Computed values

crystal  space group  system  theory  result
SrCuIn5 intermetallic  Cmmm, No. 65  -  PET-MAD, harmonic, at constant volume, on a structure that the potential relaxed and DFT didn't  harmonic heat capacity at 298 K by a learned potential 170.8 J/(mol K)
1T-CoSe2  -  two-dimensional crystal, 3 monolayers  PBEsol+DMFT  electronic heat capacity coefficient γ 4.938 mJ/(mol K²)